Crystal & Symmetry & Functional & Result \\
\hline
NbV3O8 & Cm & r2SCAN+U & unit cell volume 292.3 Å³; number of formula units Z 2 \\
Be₃B₂O₆ & R3̄c & DFT-r2SCAN & unit cell volume (hexagonal axes, 66 atoms) 543.8 Å³ \\
LaCo2Si3 & Cmcm & DFT-r2SCAN & unit cell volume (Z = 4) 355.4 Å³ \\
CdO (cadmium(II) oxide) & P6₃/mmc & PET-OMAD-S (machine-learned potential) & unit cell volume (4 atoms) 52.79 Å³; volume per atom 13.20 Å³ \\
K₃P (tripotassium phosphide) & P6₃/mmc & DFT-PBE & unit cell volume (Z = 2) 286.0 Å³ \\
TiZrHfN₃ & P3̄m1 & MS-PBEl & unit cell volume (12 atoms) 133.2 Å³ \\
CuPdScGe₂ & I4̄m2 & SevenNet-l3i5 (machine-learned potential) & unit cell volume (10 atoms) 167.0 Å³; volume per atom 16.70 Å³ \\
AlRu₁₅CrGe₁₅ & R3 & DFT-r2SCAN & unit cell volume (hexagonal axes, 96 atoms) 1370 Å³ \\